Computed values

DFT-r2SCAN run on Cd₄MnS₄Se (space group I-4) finished: unit cell volume (20 atoms) = 504.7 Å³
r2SCAN+U run on BaMg₃₀CrO₃₂ (space group P4/mmm) finished: volume of the unit cell (Z = 1) = 626.6 Å³
DFT-r2SCAN run on K (space group Fm-3m) finished: cell volume = 305.1 Å³, number of atoms in the cell = 4
DFT-r2SCAN run on AgBaF₆ (space group C2/m) finished: unit cell volume = 238.7 Å³, number of formula units Z = 2
DFT-r2SCAN run on Cs₂Ba₄Ag₂Au₂₁ (space group C2/m) finished: conventional cell volume = 1432 Å³, number of atoms in the cell = 58
DFT-r2SCAN run on LaPtNbO6 (space group F-43m) finished: volume of the unit cell (36 atoms) = 480.2 Å³
r2SCAN+U+rVV10 run on ferberite (FeWO4) (space group P2/c) finished: unit cell volume = 133.8 Å³, number of atoms in the cell = 12
HISS run on MnNi₄ (space group I4/m) (remark: doubtful: it relaxed to a cell whose proportions differ from the given one's by over 8%) finished: unit cell volume = 121.5 Å³, number of formula units Z = 2
DFT-PBEsol run on HfTaMn2 (space group P4/mmm) (remark: doubtful: it relaxed to a cell whose proportions differ from the given one's by over 8%) finished: cell volume (4 atoms) = 57.88 Å³
DFT-PBE run on CrSCl (space group I41md) finished: cell volume V = 489.8 Å³, number of formula units Z = 8
GAM run on MgIn₂ZnF₆ (space group Fm-3m) finished: cell volume = 590.7 Å³, number of atoms in the cell = 40, volume per atom = 14.77 Å³
DFT-r2SCAN run on Sc₃Zr₂Co₂ (space group C2/m) finished: cell volume V = 274.3 Å³, number of formula units Z = 2, volume per atom = 19.59 Å³
PET-OMat-S (machine-learned potential) run on EuPd2Ge2 (space group P4/nmm) finished: volume of the unit cell (10 atoms) = 196.5 Å³
r2SCAN+rVV10 run on La₂AuGaSe₅ (space group Cmc2₁) finished: cell volume = 904.0 Å³, number of atoms in the cell = 36, volume per atom = 25.11 Å³
r2SCAN+SOC run on Mg₃Ca (space group P6₃/mmc) finished: conventional cell volume (8 atoms) = 214.9 Å³, volume per atom = 26.86 Å³
DFT-r2SCAN run on BaLaAuS₃ (space group Cmcm) finished: volume of the unit cell = 626.4 Å³, number of atoms in the cell = 24
DFT-PBEsol run on Ru₂N (space group I4₁/amd) finished: cell volume (12 atoms) = 132.8 Å³
DFT-PBE run on Ni finished: volume of the unit cell (4 atoms) = 43.56 Å³, volume per atom = 10.89 Å³
r2SCAN+D3(BJ)-ATM run on Ba₅MgS₆ (space group C2/m) finished: unit-cell volume (Z = 2) = 723.2 Å³, volume per atom = 30.13 Å³
DFT (LDA) run on Sc2TaNbO8 (space group C2) finished: cell volume V = 251.7 Å³, number of formula units Z = 2
DFT-PBEsol run on cubic perovskite CsHgF₃ (space group Pm-3m) finished: cell volume = 96.12 Å³, number of formula units Z = 1
MACE-MPA-0 (machine-learned potential) run on InGaAlSb₃ (space group Imm2) finished: conventional cell volume (12 atoms) = 381.4 Å³
DFT-r2SCAN run on RbCeHgO3 (space group Imm2) finished: volume of the unit cell = 2740 Å³, number of atoms in the cell = 144
DFT-PBEsol run on Ga5PAs2Sb2 (space group R3m) finished: unit cell volume (hexagonal axes) = 732.8 Å³, number of formula units Z = 3